r2SCAN+rVV10 run on Ag2SnSeS2 (Cmc21) finished: volume = 25.1 A^3/atom
r2SCAN meta-GGA run on LaRuAl₁₁ (C2/m) finished: Im ε_inter at ħω = 3 eV = 17, Im ε_inter at ħω = 5 eV = 6.7
r2SCAN meta-GGA run on ordered TbSe₀.₅S₀.₅ (R3̄m) (remark: 4f levels left out) finished: computed band-gap energy = 0.00 eV
MGGAC run on LiCd₂GaS₄ (I4̄) finished: electron effective mass m* = 0.26 m_e
r2SCAN meta-GGA run on Si, 300 K finished: lattice thermal conductivity κ_L = 160 W/(m·K), κ_lat without phonon-isotope scattering = 170 W/(m·K), lattice thermal conductivity κ_L for 100 nm grains = 45 W/(m·K), lattice contribution to the thermal diffusivity = 98 mm²/s, heat capacity at constant volume (C_v) = 1.63 MJ/(m³ K), heat-capacity-weighted anharmonic phonon linewidth as a percentage of frequency = 0.28 [lab value: thermal conductivity 150 W/(m K) (diamond cubic, 300 K)]
DFT (PBEsol) run on NbNi₃Si₄ (R3) finished: lowest optical-branch frequency at the BZ center (negative for an imaginary mode) = 121.4 cm^-1
MACE-MPA-0+D3(BJ) (machine-learned potential) run on In2TeSe (Cm) finished: volume = 32.7 A^3/atom
r2SCAN+rVV10 run on BeSe (P4/nmm) finished: electron eff. mass (ab plane) = 0.32 m_e, conduction-band effective mass along c = 1.3 m_e
r2SCAN+rVV10 shifted to the HSE06 gap run on KSr₂LaSe₄ (P2/m) finished: computed onset energy in excess of the band gap E_g = 0.96 eV, E_onset (direct absorption, α = 10/μm) = 3.31 eV, absorption coefficient at 589 nm from direct transitions = 0.00 per μm, theoretical maximum power conversion efficiency of a 0.5 μm thick solar cell from direct absorption = 4.1 %
r2SCAN+rVV10 run on Cs2BaPb2S4 (C2/m) finished: Bader partial charge averaged over Cs sites = 0.81 e, Bader partial charge averaged over Ba sites = 1.44 e, Bader partial charge averaged over Pb sites = 0.77 e, Bader partial charge averaged over S sites = -1.15 e
r2SCAN meta-GGA run on Ba₈Au₃N (C222) finished: shortest Ba–N bond length = 2.81 angstrom, shortest Ba–Au bond length = 3.24 angstrom
HSE06, as a correction to r2SCAN+rVV10 run on Ag₂HgSnSe₂S₂ (C2), (100) surface plane finished: surface IP (HSE06, most stable facet) = 5.57 eV, surface EA (HSE06) = 4.80 eV